- monoclinic TeSe2 in No. 5, ultrathin sheet, 1 layer: r2SCAN+D3(BJ)+SOC surface electron affinity 3.74 eV
- TiTa5 in Cmmm: DFT-r2SCAN mean Bader atomic volume of titanium 11.5 Å³, mean Bader atomic volume of tantalum 19.2 Å³
- monolayer WS2/IrTe2 interface: r2SCAN+rVV10 work function Φ of the contact 5.11 eV
- trigonal (NH4)6Sb4(SO4)3F12 in No. 143: B3LYP (remark: it relaxed far from the starting structure) computed energy band gap 5.95 eV